Simulation summary

When C1 Co2 Ga1 La2 [Immm, No. 71] is calculated with r2SCAN, the elastic constant (C44) is 9.5 GPa, the elastic constant (C55) is 23.1 GPa and the elastic constant (C66) is 41.6 GPa.